First-principles data

We ran r2SCAN on triclinic K9Ba9Sb8Te (space group P1, no. 1) (intermediate pair configuration) and found that its calculated largest Eg near the Fermi energy is 1.062 eV and its calculated energy gap between occupied and unoccupied states is 0.000 eV.

When Fm-3m Ag(111) on I4/mmm Tb2O2Te(101), fit 4 is calculated with r²SCAN+rVV10, the shortest interatomic distance across the interface is 2.61 Å and the interfacial dipole is 1.99 eV.

When monoclinic La3Au4Ge4 (space group C2/m, no. 12) is calculated with r2SCAN, the nearest-neighbour spacing d(Ge–Ge) is 2.51 Å, the shortest Au–Ge distance is 2.52 Å, the shortest La–Au distance is 3.26 Å and the shortest La–Ge distance is 3.29 Å.

When Cs2Hf4Zr2O13 (space group C2/m) (temperature: 300) is calculated with Boltzmann equation in PET-MAD, on a structure that the potential relaxed and DFT didn't, the mean lattice thermal conductivity κL at 300 K (BTE, machine learning potential) is 3.70 W/(m K), the average phonon linewidth-to-frequency ratio at 300 K from the Boltzmann transport equation with a machine-learned interatomic potential is 1.75 % and the fractional contribution of the wave-like channel to κph at T = 300 K from the BTE using a machine-learning potential (MLP) is 8.29 %.